First-principles data

Ge3Hf3N8 (P-6) by PET-OMAD-S+D3(BJ) (machine-learned potential) -> unit cell volume (14 atoms) 199.9 Å³
SnTiMg4O8 (F-43m) by CHGNet 0.3.0 (machine-learned potential) -> unit cell volume (Z = 4) 632.3 Å³
WTaS3Se (C2/m) by PBE+D3(BJ) -> unit cell volume 450.3 Å³, number of formula units Z 4
IrZn2Mg (Fm-3m) by optB88-vdW -> unit cell volume 240.5 Å³, number of atoms in the cell 16, volume per atom 15.03 Å³
Cu3TaTe2Se2 (Cmm2) by r2SCAN+rVV10 -> unit cell volume 382.7 Å³, number of formula units Z 2
Zn4Rh5Mg (P4/mmm) by r²SCAN -> unit cell volume 135.8 Å³, number of formula units Z 1
AgO (I41/amd) by GGA-PBE -> unit cell volume (32 atoms) 426.2 Å³
TlAgSSe (I212121) by r²SCAN -> unit cell volume 437.9 Å³, number of formula units Z 4